Computed values

formula & space group & system & theory & remark & result & experimental value \\
\hline
K2MnF6 & P63mc & - & r²SCAN+U & - & energy above hull (E_hull) 0.0 meV per atom; mass density 3.18 g/cc & density = 2.93 g/cm³ (hexagonal, pycnometry) \\
cubic Bi₃In₅O₁₂ & Ia3̄d & (110) surface & r²SCAN & may be polar & E_surf 1.0 J/m² & - \\
orthorhombic EuI₂ & Pbca & - & r²SCAN+rVV10 & - & F_vib(50 K) 11 meV per atom; F_vib(100 K) 0.0 meV per atom; F_vib(200 K) -37 meV per atom; F_vib(298 K) -87 meV per atom; F_vib(600 K) -284 meV per atom; F_vib(1000 K) -605 meV per atom & - \\
orthorhombic Sc₂Cu₂Ga & Immm & - & r²SCAN & - & ε″ (interband, 0.5 eV) 41; ε″ (interband, 0.75 eV) 47; ε″ (interband, 1 eV) 42; ε″ (interband, 1.25 eV) 38; ε″ (interband, 1.5 eV) 25; ε″ (interband, 2 eV) 12 & - \\
tetragonal TaNb₂Ga & P4/mmm & - & r²SCAN & - & ε″ (interband, 0.5 eV) 55; ε″ (interband, 0.75 eV) 42; ε″ (interband, 1 eV) 45; ε″ (interband, 1.25 eV) 45; ε″ (interband, 1.5 eV) 41; ε″ (interband, 2 eV) 28 & - \\
tetragonal BaSr₂BiF₄ & P4mm & - & r²SCAN & - & lowest principal plasma energy 0.03 eV; plasma frequency anisotropy ω_p,mid/ω_p,max along the principal axes 1; flat-surface solar absorptance 53 %; daylight transmittance at a film thickness of 10 nm 98 %; −ε_1/ε_2 at 633 nm 0.00; optical reflectivity at a wavelength of 633 nm 53 % & - \\
cubic ThP₂O₇ & - & free carriers (electrons) & HSE06 with spin–orbit coupling & - & largest ratio of power factor to scattering time at 300 K 3.0 ×10¹⁰ W/(m K² s); largest ratio of power factor to scattering time at 600 K 7.0 ×10¹⁰ W/(m K² s); largest ratio of power factor to scattering time at 900 K 9.3 ×10¹⁰ W/(m K² s) & - \\
RbNaBr2 & R-3m & - & HSE & - & wavenumber of the lowest-lying optical phonon at the Brillouin zone centre (negative if imaginary) 64.39 cm⁻¹ & - \\
Sc8Hf2Zr & C2/m & - & r²SCAN & - & V/N 24 A^3/atom & - \\
rhombohedral ordered In₀.₅Al₀.₅Sb & R3m & - & GW (G0W0 from r²SCAN) & - & calculated E_gap 1.3 eV & - \\
orthorhombic La₃Mg₂Ag₃In & Amm2 & - & r²SCAN & - & per-atom electron population of the occupied La(5d) states 2.4; occupied La 5d band centre relative to E_F -1.63 eV; per-atom electron population of the occupied La(4f) states 0.1; occupied La 4f band centre relative to E_F -1.26 eV; per-atom electron population of the occupied Ag(4d) states 9.7; occupied Ag 4d band centre relative to E_F -5.23 eV & - \\
AuRh(SO4)2 & C2/m & - & r²SCAN & - & minimum sulfur–oxygen bond distance d_min 1.46 Å; minimum rhodium–oxygen bond distance d_min 2.02 Å; minimum gold–oxygen bond distance d_min 2.05 Å & - \\